{"formula": "PbSnO3", "sg": "C2/m", "case": "+0.75% biaxial strain in the (001) plane", "xc": "r²SCAN+rVV10", "strain energy E_s [meV/atom]": 0.926, "average of the two in-plane principal stresses (tension taken as positive) [GPa]": 1.549}
{"formula": "Ag₂Al₇Sc₃", "sg": "R-3m, no. 166", "xc": "r²SCAN", "Ag-site V_zz [×10²¹ V/m²]": -1.96, "asymmetry parameter η of the Ag EFG tensor": 0.00}
{"formula": "MnZr(AsO4)2", "sg": "I-4m2", "case": "at 300 K", "xc": "r²SCAN+U", "cutoff frequency for 50% of the phonon heat transport in 100 nm grains [1/cm]": 99, "cutoff frequency for 90% of the phonon heat transport in 100 nm grains [1/cm]": 240}
{"formula": "Se₄SnZn₂", "sg": "I-4, no. 82", "case": "Al_Sn", "xc": "r²SCAN+rVV10 with HSE06 band edges", "remark": "further charges may be stable", "ZPL of the conduction-band-to-defect transition (initial charge state 0) [eV]": 1.45}